Crystal, Symmetry, Method, Result, observed
CsPrC2O6, "P-1, no. 2", DFT-r2SCAN, modulus of elasticity in shear 20.1 GPa; Young's modulus (Y) 52.6 GPa; ν 0.31; volumetric mass density 4.34 g/cm³; bulk modulus 43.8 GPa; universal anisotropic index 1.1, -
ZnNa2Ge2S6, "Cc, no. 9", DFT-r2SCAN, modulus of elasticity in shear 14.5 GPa; Young's modulus (Y) 36.6 GPa; ν 0.26; volumetric mass density 2.91 g/cm³; bulk modulus 23.3 GPa; universal anisotropic index 1.0, "density 2.947 g/cm³ (monoclinic, calculated from X-ray cell)"
TiZrSi, "I4/mmm, no. 139", DFT-r2SCAN, modulus of elasticity in shear 78.6 GPa; Young's modulus (Y) 197 GPa, -
BaNpO4(OH)·H2O, P-1, DFT-r2SCAN, modulus of elasticity in shear 21.3 GPa; Young's modulus (Y) 55.8 GPa; ν 0.31; volumetric mass density 5.45 g/cm³; bulk modulus 44.9 GPa; universal anisotropic index 1.5, -
Ti2Pd3Mg2O12, "C2/m, no. 12", r2SCAN+U, modulus of elasticity in shear 36 GPa; Young's modulus (Y) 97 GPa, -
Mn2C, "Pnnm, no. 58", DFT-r2SCAN, modulus of elasticity in shear 81 GPa, -
SiSeS, "P2_1/c, no. 14", r2SCAN+rVV10, modulus of elasticity in shear 9.4 GPa; Young's modulus (Y) 23.9 GPa; ν 0.27; volumetric mass density 3.08 g/cm³; bulk modulus 15.4 GPa; universal anisotropic index 7.1, "SiSeS (phase not stated): density 2.63 g/cm³ (orthorhombic, shock-synthesised)"
AgSbSe, "Pnma, no. 62", r2SCAN+rVV10, modulus of elasticity in shear 8.4 GPa; Young's modulus (Y) 23.9 GPa; ν 0.41; volumetric mass density 5.91 g/cm³; bulk modulus 46.3 GPa; universal anisotropic index 5.6, -
HfCoPtZn, F-43m, DFT-r2SCAN, modulus of elasticity in shear 62.6 GPa; Young's modulus (Y) 168 GPa; ν 0.34; volumetric mass density 13.7 g/cm³; bulk modulus 175 GPa; universal anisotropic index 1.1, -
CoNiIn3, C222, DFT-r2SCAN, modulus of elasticity in shear 35 GPa; Young's modulus (Y) 94 GPa, -
Al8Rh2Fe, "Immm, no. 71", DFT-r2SCAN, modulus of elasticity in shear 80.5 GPa; Young's modulus (Y) 202 GPa; ν 0.25; volumetric mass density 4.95 g/cm³; bulk modulus 134 GPa; universal anisotropic index 0.43, -
InMg3La4, "R-3m, no. 166", DFT-r2SCAN, modulus of elasticity in shear 21.1 GPa; Young's modulus (Y) 53.2 GPa; ν 0.26; volumetric mass density 4.94 g/cm³; bulk modulus 37.0 GPa; universal anisotropic index 2.8, -
Ca4AgGa, P4/mmm, DFT-r2SCAN, modulus of elasticity in shear 17.3 GPa; Young's modulus (Y) 43.0 GPa; ν 0.24; volumetric mass density 3.06 g/cm³; bulk modulus 27.8 GPa; universal anisotropic index 0.20, -
Pd2Y3, "R-3, no. 148", DFT-r2SCAN, modulus of elasticity in shear 9.2 GPa; Young's modulus (Y) 26.4 GPa; ν 0.44; volumetric mass density 6.49 g/cm³; bulk modulus 70.9 GPa; universal anisotropic index 7.4, -
CrNi6Cu, P4/mmm, DFT-r2SCAN, modulus of elasticity in shear 99 GPa; Young's modulus (Y) 255 GPa, -
Pd4TiZr2As4, "Pm, no. 6", DFT-r2SCAN, modulus of elasticity in shear 54.3 GPa; Young's modulus (Y) 144 GPa; ν 0.32; volumetric mass density 8.12 g/cm³; bulk modulus 133 GPa; universal anisotropic index 0.22, -
MoO2 (molybdenum(IV) oxide), "Fm-3m, no. 225", r2SCAN+U, modulus of elasticity in shear 178 GPa; Young's modulus (Y) 444 GPa; ν 0.24; volumetric mass density 7.06 g/cm³; bulk modulus 289 GPa; universal anisotropic index 0.34, "MoO2 (monoclinic, P21/c): density 6.34 g/cm³"
W4V5, "P-3m1, no. 164", DFT-r2SCAN, modulus of elasticity in shear 46.2 GPa; Young's modulus (Y) 131 GPa; ν 0.41; volumetric mass density 12.7 g/cm³; bulk modulus 245 GPa; universal anisotropic index 1.3, -
Ga3Ni4Si, "R3, no. 146", DFT-r2SCAN, modulus of elasticity in shear 81.4 GPa; Young's modulus (Y) 211 GPa; ν 0.30; volumetric mass density 8.22 g/cm³; bulk modulus 173 GPa; universal anisotropic index 0.08, -
SrPdCu4, P-6m2, DFT-r2SCAN, modulus of elasticity in shear 39.6 GPa; Young's modulus (Y) 105 GPa; ν 0.33; volumetric mass density 7.66 g/cm³; bulk modulus 98.8 GPa; universal anisotropic index 0.15, -
ZnNi3Sc4, "P4/mmm, no. 123", DFT-r2SCAN, modulus of elasticity in shear 44.8 GPa; Young's modulus (Y) 118 GPa; ν 0.32; volumetric mass density 5.38 g/cm³; bulk modulus 107 GPa; universal anisotropic index 0.07, -
Pt6MnTa, "P4/mmm, no. 123", DFT-r2SCAN, modulus of elasticity in shear 109 GPa; Young's modulus (Y) 286 GPa; ν 0.31; volumetric mass density 19.1 g/cm³; bulk modulus 254 GPa; universal anisotropic index 0.43, -
Dy2MgS4, Cmc21, DFT-PBEsol, modulus of elasticity in shear 37 GPa; Young's modulus (Y) 96 GPa, -
CoZrSi, "Pnma, no. 62", DFT-r2SCAN, modulus of elasticity in shear 95.9 GPa; Young's modulus (Y) 241 GPa; ν 0.26; volumetric mass density 6.68 g/cm³; bulk modulus 164 GPa; universal anisotropic index 0.52, -
MgCu2SiSe2S2, "Fmm2, no. 42", DFT-r2SCAN, modulus of elasticity in shear 29.1 GPa; Young's modulus (Y) 77.1 GPa; ν 0.32; volumetric mass density 4.13 g/cm³; bulk modulus 72.8 GPa; universal anisotropic index 0.76, -
Ga2Sr3O6, "I4/mmm, no. 139", DFT-r2SCAN, modulus of elasticity in shear 61 GPa; Young's modulus (Y) 158 GPa, -
V2O5 (divanadium pentoxide), "P2_1/c, no. 14", r2SCAN+U, modulus of elasticity in shear 25 GPa; Young's modulus (Y) 59 GPa, -
CuPd9Nb2, "P4/mmm, no. 123", DFT-r2SCAN, modulus of elasticity in shear 83.5 GPa; Young's modulus (Y) 219 GPa; ν 0.31; volumetric mass density 11.2 g/cm³; bulk modulus 196 GPa; universal anisotropic index 0.42, -
Ga5CuRh6, "Cmmm, no. 65", DFT-r2SCAN, modulus of elasticity in shear 88.7 GPa; Young's modulus (Y) 234 GPa; ν 0.32; volumetric mass density 10.7 g/cm³; bulk modulus 214 GPa; universal anisotropic index 0.13, -
RuNb2Si2, "P4/mbm, no. 127", DFT-r2SCAN, modulus of elasticity in shear 129 GPa; Young's modulus (Y) 323 GPa; ν 0.25; volumetric mass density 7.53 g/cm³; bulk modulus 216 GPa; universal anisotropic index 0.10, -
NiGaAl, F-43m, DFT-r2SCAN, modulus of elasticity in shear 50 GPa; Young's modulus (Y) 133 GPa, -
ordered ZnTe0.5Se0.5, "P-4m2, no. 115", r2SCAN+rVV10, modulus of elasticity in shear 27 GPa; Young's modulus (Y) 70 GPa, -